Boltzmann equation in PBEsol run on AgAlHg2Te4 (No. 121), temperature: 300 finished: PBEsol-BTE ⟨κ_lat⟩ at room temperature = 1.09 W m-1 K-1, lowest directional κ_L at room temperature from the PBEsol phonon Boltzmann transport equation = 0.93 W m-1 K-1, κ_L,max/κ_L,min at room temperature from the PBEsol phonon BTE = 1.26, average fractional linewidth Γ/ω at room temperature from the phonon BTE with PBEsol force constants = 5.00 %, ratio of off-diagonal to total phonon thermal conductivity at room temperature in a PBEsol BTE calculation = 7.00 %